Calculated properties

Li₇NbO₆ [R3], F_O defect, Wyckoff position 9b at (0.05, 0.68, 0.1), most favourable chemical potential limit for the defect / r2SCAN with HSE06 band edges (remark: further charges may be stable; The perfect crystal gains by a distortion that a defect or a carrier set off in another calculation, so it is probably unstable at 0 K, and these numbers are for the undistorted form) / defect formation energy of the +1 charge state for EF at the valence band edge -3.03 eV / defect formation energy of the 0 charge state for EF at the valence band edge 1.30 eV
orthorhombic cordierite Mg2Al4Si5O18, Sm-for-Mg substitution, in the growth that favours it most / r2SCAN with HSE06 band edges / defect formation energy of the +1 charge state for EF at the valence band edge -2.64 eV / defect formation energy of the 0 charge state for EF at the valence band edge 2.92 eV / defect formation energy of the -1 charge state for EF at the valence band edge 9.95 eV
Cu3Ga3Te4Se2 [C2], Te on Se's site, site 2b at 0 0.75 0.5, in the growth that favours it most / r2SCAN+rVV10 with HSE06 band edges / defect formation energy of the 0 charge state for EF at the valence band edge -0.09 eV
BeGeP₂ [I-42d], Pm_Ge defect, under the most favorable growth conditions for the defect / r2SCAN with HSE06 band edges / defect formation energy of the +2 charge state for EF at the valence band edge 3.88 eV / defect formation energy of the +1 charge state for EF at the valence band edge 3.42 eV / defect formation energy of the 0 charge state for EF at the valence band edge 3.59 eV / defect formation energy of the -1 charge state for EF at the valence band edge 4.01 eV